First-principles data

With r2SCAN, we obtain for tetragonal BeS$_{4}$Zn$_{3}$ [I$\bar{4}$2m, No. 121] a mean phonon frequency ⟨ω⟩ for Zn atoms of 153 cm^-1, a mean phonon frequency ⟨ω⟩ for Be atoms of 472 cm^-1 and a mean phonon frequency ⟨ω⟩ for S atoms of 283 cm^-1.

With r²SCAN shifted to the HSE06 gap, we obtain for K4Pa3NpN8 [R-3m] an ordinary-ray index of refraction at a wavelength of 589 nm of 2.61 and a refractive index along the c axis at 589 nm of 2.14.

With r²SCAN+rVV10, we obtain for amorphous Si91Ti9 oxide (remark: a learned potential made the glass) a constant-volume specific heat (harmonic approximation, 100 K) of 0.260 J/(g K), a constant-volume specific heat (harmonic approximation, 150 K) of 0.408 J/(g K), a constant-volume specific heat (harmonic approximation, 200 K) of 0.532 J/(g K), a constant-volume specific heat (harmonic approximation, 250 K) of 0.636 J/(g K), a constant-volume specific heat (harmonic approximation, 300 K) of 0.724 J/(g K) and a constant-volume specific heat (harmonic approximation, 400 K) of 0.859 J/(g K).

With r2SCAN, we obtain for tetragonal Ac$_{2}$H$_{4}$S$_{2}$Sr [I4/mmm, No. 139] an Ac 6d PDOS per atom integrated over occupied states of 1.9, an Ac 5f PDOS per atom integrated over occupied states of 0.5, a centre of gravity of the occupied Ac 5f states with respect to the top of the valence band of -2.13 eV, a H 1s PDOS per atom integrated over occupied states of 1.3, a centre of gravity of the occupied H 1s states with respect to the top of the valence band of -2.20 eV and a S 3p PDOS per atom integrated over occupied states of 4.6.